r2SCAN with the RPA's correction gives a neutral gallium monovacancy in intermetallic LiSc3Rh8Ga4 (Pm-3m, No. 221) a Ga vacancy formation energy with RPA correction of 4.50 eV.